Within r2SCAN, In$_{8}$Ga$_{3}$Bi$_{2}$ [C2/m, monoclinic] is found to have a unscreened plasma energy of free electrons of 5.55 eV, a least unscreened plasma energy over polarisations of 5.31 eV, a lowest plasmon of 11.72 eV, a plasmonic quality −ε1/ε2 at 633 nm of 1.3, a sunlight absorbed by an opaque piece of 17 % and a daylight through a 10 nm film of 13 %.
Within r2SCAN, BaAgAu$_{4}$Sn$_{2}$ [R$\bar{3}$m, rhombohedral] is found to have a unscreened plasma energy of free electrons of 4.26 eV, a least unscreened plasma energy over polarisations of 1.29 eV, a lowest plasmon of 10.66 eV, a plasmonic quality −ε1/ε2 at 633 nm of 0.40, a sunlight absorbed by an opaque piece of 34 % and a daylight through a 10 nm film of 25 %.
Within r2SCAN, W$_{2}$Mo [P$\bar{3}$m1, trigonal] is found to have a unscreened plasma energy of free electrons of 7.78 eV, a lowest plasmon of 10.66 eV, a sunlight absorbed by an opaque piece of 37 %, a daylight through a 10 nm film of 16 %, a width of hyperbolic range of 0.00 eV and a mean interband ε2 from 800 to 2500 nm of 20.
CoGa$_{2}$Al$_{6}$ [P$\bar{6}$2m, hexagonal] was studied in r2SCAN, where its unscreened plasma energy of free electrons equals 6.45 eV, its least unscreened plasma energy over polarisations equals 4.93 eV, its lowest plasmon equals 16.39 eV, its plasmonic quality −ε1/ε2 at 633 nm equals 0.10, its sunlight absorbed by an opaque piece equals 32 % and its daylight through a 10 nm film equals 9 %.
Within r2SCAN, 2H-Au is found to have a unscreened plasma energy of free electrons of 9.11 eV, a least unscreened plasma energy over polarisations of 9.00 eV, a lowest plasmon of 22.75 eV, an interband onset of 1.73 eV, a plasmonic quality −ε1/ε2 at 633 nm of 2.7 and a sunlight absorbed by an opaque piece of 21 %. In experiments on Au (Fm-3m), the plasma energy is 8.6 eV (Drude model).
Within r2SCAN, Ca3Cu2In3 [C2/m] is found to have a unscreened plasma energy of free electrons of 4.70 eV, a least unscreened plasma energy over polarisations of 3.70 eV, a lowest plasmon of 11.31 eV, a plasmonic quality −ε1/ε2 at 633 nm of 0.62, a sunlight absorbed by an opaque piece of 34 % and a daylight through a 10 nm film of 34 %.
Within r2SCAN, YPdAl$_{2}$ [Cmcm, orthorhombic] is found to have a unscreened plasma energy of free electrons of 3.84 eV, a least unscreened plasma energy over polarisations of 3.04 eV, a lowest plasmon of 15.00 eV, a plasmonic quality −ε1/ε2 at 633 nm of 0.22, a sunlight absorbed by an opaque piece of 43 % and a daylight through a 10 nm film of 25 %.
Within r2SCAN, CaCu$_{5}$Ga$_{7}$ [Imm2, orthorhombic] is found to have a unscreened plasma energy of free electrons of 5.43 eV, a least unscreened plasma energy over polarisations of 5.27 eV, a lowest plasmon of 14.58 eV, a plasmonic quality −ε1/ε2 at 633 nm of 0.45, a sunlight absorbed by an opaque piece of 29 % and a daylight through a 10 nm film of 14 %.
Zr4CS5 [C2/m] was studied in r2SCAN, where its unscreened plasma energy of free electrons equals 3.15 eV, its least unscreened plasma energy over polarisations equals 2.07 eV, its lowest plasmon equals 1.20 eV, its width of clear window above plasmon equals 0.31 eV, its sunlight absorbed by an opaque piece equals 62 % and its daylight through a 10 nm film equals 36 %.
YSc [Pmma] was studied in r2SCAN, where its unscreened plasma energy of free electrons equals 2.73 eV, its least unscreened plasma energy over polarisations equals 2.14 eV, its lowest plasmon equals 12.12 eV, its plasmonic quality −ε1/ε2 at 633 nm equals 0.00, its sunlight absorbed by an opaque piece equals 45 % and its daylight through a 10 nm film equals 25 %.
Within r2SCAN, ZrTiInN [P$\bar{3}$m1, trigonal] is found to have a unscreened plasma energy of free electrons of 2.95 eV, a least unscreened plasma energy over polarisations of 2.17 eV, a lowest plasmon of 14.25 eV, a sunlight absorbed by an opaque piece of 44 %, a daylight through a 10 nm film of 21 % and a width of hyperbolic range of 0.00 eV.
Within r2SCAN, TiW$_{2}$Cr [F$\bar{4}$3m, cubic] is found to have a unscreened plasma energy of free electrons of 5.26 eV, a lowest plasmon of 10.60 eV, a sunlight absorbed by an opaque piece of 38 %, a daylight through a 10 nm film of 16 % and a mean interband ε2 from 800 to 2500 nm of 40.
LaIr$_{2}$GaSi [P4/nmm, tetragonal] was studied in r2SCAN, where its unscreened plasma energy of free electrons equals 4.11 eV, its least unscreened plasma energy over polarisations equals 3.28 eV, its lowest plasmon equals 16.15 eV, its sunlight absorbed by an opaque piece equals 46 %, its daylight through a 10 nm film equals 25 % and its width of hyperbolic range equals 0.00 eV.
BaYZn$_{4}$ [P6/mmm, hexagonal] was studied in r2SCAN, where its unscreened plasma energy of free electrons equals 3.16 eV, its least unscreened plasma energy over polarisations equals 1.58 eV, its lowest plasmon equals 11.23 eV, its plasmonic quality −ε1/ε2 at 633 nm equals 0.10, its sunlight absorbed by an opaque piece equals 43 % and its daylight through a 10 nm film equals 34 %.
La$_{3}$Rh$_{2}$PtIn$_{3}$ [P$\bar{6}$2m, hexagonal] was studied in r2SCAN, where its unscreened plasma energy of free electrons equals 3.27 eV, its least unscreened plasma energy over polarisations equals 2.50 eV, its lowest plasmon equals 12.03 eV, its sunlight absorbed by an opaque piece equals 43 %, its daylight through a 10 nm film equals 23 % and its width of hyperbolic range equals 0.00 eV.
HfPd$_{8}$Sb$_{2}$ [Immm, orthorhombic] was studied in r2SCAN, where its unscreened plasma energy of free electrons equals 2.87 eV, its least unscreened plasma energy over polarisations equals 2.25 eV, its plasmonic quality −ε1/ε2 at 633 nm equals 0.05, its sunlight absorbed by an opaque piece equals 42 %, its daylight through a 10 nm film equals 23 % and its width of hyperbolic range equals 0.00 eV.
Within r2SCAN, PrPdAl [P$\bar{6}$2m, hexagonal] is found to have a unscreened plasma energy of free electrons of 3.27 eV, a least unscreened plasma energy over polarisations of 2.63 eV, a lowest plasmon of 13.34 eV, a plasmonic quality −ε1/ε2 at 633 nm of 0.04, a sunlight absorbed by an opaque piece of 42 % and a daylight through a 10 nm film of 26 %.
HfP2 [I4/mcm] was studied in r2SCAN, where its unscreened plasma energy of free electrons equals 3.32 eV, its least unscreened plasma energy over polarisations equals 3.02 eV, its lowest plasmon equals 0.79 eV, its interband onset equals 0.81 eV, its width of clear window above plasmon equals 0.02 eV and its sunlight absorbed by an opaque piece equals 59 %.
Within r2SCAN, CrMnRh2 [P4/mmm] is found to have a unscreened plasma energy of free electrons of 5.61 eV, a lowest plasmon of 10.32 eV, a sunlight absorbed by an opaque piece of 35 %, a daylight through a 10 nm film of 15 %, a width of hyperbolic range of 0.00 eV and a mean interband ε2 from 800 to 2500 nm of 44.
BaPtInSn$_{2}$ [Imm2, orthorhombic] was studied in r2SCAN, where its unscreened plasma energy of free electrons equals 4.02 eV, its least unscreened plasma energy over polarisations equals 3.72 eV, its lowest plasmon equals 11.59 eV, its plasmonic quality −ε1/ε2 at 633 nm equals 0.08, its sunlight absorbed by an opaque piece equals 41 % and its daylight through a 10 nm film equals 26 %.
La2PdPt4Zn3 [P-4m2] was studied in r2SCAN, where its unscreened plasma energy of free electrons equals 3.45 eV, its least unscreened plasma energy over polarisations equals 3.13 eV, its lowest plasmon equals 10.70 eV, its plasmonic quality −ε1/ε2 at 633 nm equals 0.19, its sunlight absorbed by an opaque piece equals 41 % and its daylight through a 10 nm film equals 28 %.
YCu$_{4}$Al$_{8}$Si [I4/mmm, tetragonal] was studied in r2SCAN, where its unscreened plasma energy of free electrons equals 4.64 eV, its least unscreened plasma energy over polarisations equals 3.32 eV, its lowest plasmon equals 15.89 eV, its sunlight absorbed by an opaque piece equals 39 %, its daylight through a 10 nm film equals 23 % and its width of hyperbolic range equals 0.00 eV.
Within r2SCAN, TiRhPtCu [Pmmm, orthorhombic] is found to have a unscreened plasma energy of free electrons of 2.99 eV, a least unscreened plasma energy over polarisations of 2.64 eV, a lowest plasmon of 22.54 eV, a sunlight absorbed by an opaque piece of 38 %, a daylight through a 10 nm film of 7 % and a width of hyperbolic range of 0.00 eV.
Within r2SCAN, La$_{3}$YS$_{4}$ [C2/m, monoclinic] is found to have a unscreened plasma energy of free electrons of 5.20 eV, a least unscreened plasma energy over polarisations of 4.97 eV, a lowest plasmon of 12.04 eV, a plasmonic quality −ε1/ε2 at 633 nm of 1.7, a sunlight absorbed by an opaque piece of 34 % and a daylight through a 10 nm film of 75 %.